DFT results

At the DFT-r2SCAN level, barium tantalum oxide (Ba₃Ta₄O₁₂) [P4/mmm, No. 123] shows a crystallographic density Dx of 8.32 g/cm^3, a ΔE vs. competing phases of 42 meV atom⁻¹, an energy of cohesion of 6.98 eV/atom and a N(EF) of 0.17 per eV per atom.

At the DFT-r2SCAN level, intermetallic CaLa₃Mg₅ [I4₁/amd, No. 141] shows a crystallographic density Dx of 3.47 g/cm^3, a ΔE vs. competing phases of 48 meV atom⁻¹, an energy of cohesion of 2.58 eV/atom and a N(EF) of 0.81 per eV per atom.

At the DFT-r2SCAN level, Hf₆C₃N₄ [R3, No. 146] shows a crystallographic density Dx of 11.53 g/cm^3, a ΔE vs. competing phases of 201 meV atom⁻¹ and an energy of cohesion of 7.53 eV/atom.

At the a learned potential level, amorphous Si60Y23Mg17 oxide shows a dens. of 3.097 g/cm^3, a number density of 73.498 atoms/nm³ and a mean cation coordination number of 4.703.

At the DFT-r2SCAN level, intermetallic Co₂Pt [I4/mmm, No. 139] shows a crystallographic density Dx of 13.92 g/cm^3, a ΔE vs. competing phases of 69 meV atom⁻¹, an energy of cohesion of 5.10 eV/atom and a N(EF) of 0.76 per eV per atom.